DFT results

Li4IBr2Cl in Pmn21 by r²SCAN+rVV10 -> energy above the convex hull 18 meV/atom, cohesive energy (E_coh) 3.25 eV per atom, density 2.90 g/cm3, DFT+SOC formation energy -1.717 eV per atom
rhombohedral KScIn2Br6 in R-3 by r²SCAN+rVV10 -> energy above the convex hull 30 meV/atom, cohesive energy (E_coh) 3.39 eV per atom, density 3.86 g/cm3
monoclinic K2PbPuSe4 in P2/m by r²SCAN+rVV10 -> energy above the convex hull 0.0 meV/atom, cohesive energy (E_coh) 3.82 eV per atom, density 5.79 g/cm3, DFT+SOC formation energy -1.359 eV per atom
orthorhombic Cr2O2BrF in Pmm2 by r²SCAN+U+rVV10 -> energy above the convex hull 83 meV/atom, density 4.61 g/cm3
monoclinic InTa3O9 in P21/m by r2SCAN meta-GGA -> energy above the convex hull 55 meV/atom, cohesive energy (E_coh) 6.81 eV per atom, density 8.49 g/cm3, DFT+SOC formation energy -2.820 eV per atom
triclinic C26H24Br2CoN4O8 in P-1 by r²SCAN+rVV10 -> energy above the convex hull 213 meV/atom, cohesive energy (E_coh) 5.02 eV per atom, density 1.83 g/cm3
orthorhombic (NH4)(N3) in Pmna by r²SCAN+rVV10 -> energy above the convex hull 178 meV/atom, cohesive energy (E_coh) 3.65 eV per atom, density 1.43 g/cm3; vs experiment: density = 1.346 g/cm³ (solid, 298 K, orthorhombic crystals)
CsRbSeO3 in P-3m1 by r2SCAN meta-GGA -> energy above the convex hull 0.0 meV/atom, cohesive energy (E_coh) 3.68 eV per atom, density 4.21 g/cm3
monoclinic BaIr4S8 in C2/m by r2SCAN meta-GGA -> energy above the convex hull 0.0 meV/atom, cohesive energy (E_coh) 5.01 eV per atom, density 8.03 g/cm3, DFT+SOC formation energy -0.843 eV per atom
Rb2PdI3Br in Amm2 by r²SCAN+rVV10 -> energy above the convex hull 32 meV/atom, cohesive energy (E_coh) 2.85 eV per atom, density 4.21 g/cm3, DFT+SOC formation energy -1.129 eV per atom
Tl2MoO4 in C2 by r2SCAN meta-GGA -> energy above the convex hull 0.0 meV/atom, cohesive energy (E_coh) 4.70 eV per atom, density 6.91 g/cm3, DFT+SOC formation energy -1.624 eV per atom
monoclinic Sr3Th2PuAs6 in C2/m by r²SCAN+rVV10 -> energy above the convex hull 6 meV/atom, cohesive energy (E_coh) 4.90 eV per atom, density 6.82 g/cm3, DFT+SOC formation energy -1.520 eV per atom
trigonal AcMgReO6 in P312 by r2SCAN meta-GGA -> energy above the convex hull 12 meV/atom, cohesive energy (E_coh) 5.96 eV per atom, density 7.08 g/cm3, DFT+SOC formation energy -2.638 eV per atom
Ti(NO3)4 in P21/c by r²SCAN+rVV10 -> energy above the convex hull 0.0 meV/atom, cohesive energy (E_coh) 4.24 eV per atom, density 2.37 g/cm3; vs experiment: density = 2.16 g/cm³
CoSc6Br10 in P-1 by r²SCAN+rVV10 -> energy above the convex hull 3 meV/atom, cohesive energy (E_coh) 4.31 eV per atom, density 4.24 g/cm3
monoclinic Y3InGa3 in C2/m by r2SCAN meta-GGA -> energy above the convex hull 53 meV/atom, cohesive energy (E_coh) 4.03 eV per atom, density 6.00 g/cm3